crystal & symmetry & case & functional & remark & E$_{vac}$ − E$_{VBM}$ [eV] \\
\hline
I$_6$SnZn & - & 2D form & HSE06@PBE & - & 6.7 \\
SSeW & - & 2D form, bilayer, one layer rotated by 180°, S at the hollow site & DFT (PBE) & doubtful & 4.3 \\
PbBr$_2$ (lead bromide) & #64 & 2D form, number of layers: 1 & DFT (LDA) & - & 7.2 \\
WS$_2$ (tungsten disulfide) & - & 2D form, bilayer, parallel stacking, S over W & PBEsol0 & doubtful & 6.0 \\
zinc blende indium nitride & - & (110)-oriented surface, 10.6 Å thick & PBE+D3(BJ) & - & 5.2 \\
YNbO$_4$ (yttrium niobate) & #13 & (001)-oriented surface, 10.5 Å thick & PBE0@PBE & - & 8.8 \\
SiS2 & P42/nmc & sheet, 1 layer & DFT (LDA) & - & 5.7 \\
Se$_4$SnTi & #11 & 2D form, number of layers: 1 & DFT (LDA) & - & 5.8 \\
GaInS$_2$ & - & 2D form, keeping the InGaSe$_2$ lattice & PBE+D3(BJ) & doubtful & 6.3 \\
I$_6$Na$_2$Re & #148 & 2D form, number of layers: 1 & DFT (LDA) & - & 6.1 \\